DFT results

At the r2SCAN meta-GGA level, Ag2MgSiSe3S in Cm shows a lattice vibrational free energy at 50 K of 32 meV/atom, a lattice vibrational free energy at 100 K of 26 meV/atom, a lattice vibrational free energy at 200 K of 2 meV/atom, a lattice vibrational free energy at 298 K of -31 meV/atom, a lattice vibrational free energy at 600 K of -177 meV/atom and a lattice vibrational free energy at 1000 K of -429 meV/atom. At the r2SCAN meta-GGA level, AgB2O4 in I-42d shows a lattice vibrational free energy at 50 K of 110 meV/atom, a lattice vibrational free energy at 100 K of 109 meV/atom, a lattice vibrational free energy at 200 K of 104 meV/atom, a lattice vibrational free energy at 298 K of 94 meV/atom, a lattice vibrational free energy at 600 K of 37 meV/atom and a lattice vibrational free energy at 1000 K of -88 meV/atom. At the r2SCAN meta-GGA level, Zn5TeSe4 in I-4m2 shows a lattice vibrational free energy at 50 K of 27 meV/atom, a lattice vibrational free energy at 100 K of 22 meV/atom, a lattice vibrational free energy at 200 K of 0.0 meV/atom, a lattice vibrational free energy at 298 K of -34 meV/atom, a lattice vibrational free energy at 600 K of -179 meV/atom and a lattice vibrational free energy at 1000 K of -432 meV/atom. At the r2SCAN meta-GGA level, Na2ZnGe2S6 in Cc shows a lattice vibrational free energy at 50 K of 38 meV/atom, a lattice vibrational free energy at 100 K of 34 meV/atom, a lattice vibrational free energy at 200 K of 16 meV/atom, a lattice vibrational free energy at 298 K of -12 meV/atom, a lattice vibrational free energy at 600 K of -138 meV/atom and a lattice vibrational free energy at 1000 K of -365 meV/atom.